compound, space group, case, experimental value, functional, remark, result
monoclinic Fe2La2Si2C, C2/m, -, -, DFT (r2SCAN), "metallic, and in good metals electrons carry most of the heat", bulk over shear modulus 1.58; longitudinal sound speed 5.01 km/s; transverse sound speed 2.94 km/s; mean sound speed 3.25 km/s; Debye temperature 367 K; minimum lattice thermal conductivity 0.87 W/(m K)
monoclinic ordered AlP0.2Sb0.6As0.2, Cm, -, -, DFT-PBEsol, doubtful, static dielectric constant 12.9
monoclinic RhBa8N2, C2/m, -, -, r2SCAN+rVV10, -, resistivity times mean free path along worst axis 144 ×10⁻¹⁶ Ω m²; spin polarisation of current -12 %
YTiPt6, P4/mmm, -, -, DFT (r2SCAN), -, electron phonon coupling lambda 0.20; three lowest branches share of lambda 27 %; superconducting temperature 0.00 K; superconducting temperature anisotropic 0.00 K; Sommerfeld coefficient with phonon enhancement 9.7 mJ/(K² mol of formula units); states of both spins at Fermi level 0.43 per eV per atom
amorphous Si0.72Al0.15Zr0.13O0.7N0.82, -, -, -, DFT (r2SCAN), a learned potential made the glass, static dielectric constant 9.387
orthorhombic ordered SnSe0.5S0.5, Pmc2_1, -, -, r2SCAN+rVV10, -, "electrons per atom (filled shells, Sn 5s) 1.8; band centre from the valence band top (filled shells, Sn 5s) -5.99 eV; electrons per atom (filled shells, Sn 5p) 1.8; electrons per atom (filled shells, Se 4p) 4.5; band centre from the valence band top (filled shells, Se 4p) -3.14 eV; electrons per atom (filled shells, S 3p) 4.6"
orthorhombic ZnPd2Ca2, Immm, -, -, DFT (r2SCAN), -, shear modulus 29.0 GPa; Young's modulus 76.3 GPa; Poisson ratio 0.31; density 5.61 g/cm³; hydrostatic bulk modulus 67.3 GPa; universal anisotropy index 0.45
monoclinic KNO2, P2_1/c, "(001) facet, 10.1 Å film", -, DFT (r2SCAN), -, surface ionization energy 5.39 eV
"amorphous S-As-Se (28 at.% As and 21 at.% Se, balance S)", -, -, -, r2SCAN+rVV10, a learned potential made the glass, mean Born charge (As) 1.81 e; mean Born charge (S) -0.76 e; mean Born charge (Se) -0.45 e
cubic CuPt7, Fm-3m, -, "density 19.958 g/cm³ (kitagohaite, Ca7Ge type, calculated from X-ray cell)", DFT (r2SCAN), -, density 19.95 g/cm³; energy above competing phases -10 meV/atom; cohesive energy 5.52 eV/atom; states at Fermi level 1.17 per eV per atom
monoclinic CoCu3Fr2F12, C2/m, -, -, r2SCAN+U, -, "sizes of spin moments (with spin-orbit coupling, Co) 3.01 μB; net spin moment (with spin-orbit coupling) 2.00 μB per formula unit"
film of ZnP2(001) [P4_32_12] on Si2CN4(100) [Aea2], -, -, -, r2SCAN+rVV10, -, work of separation 0.954 J/m²; shortest distance across 1.68 Å; interface dipole -0.886 eV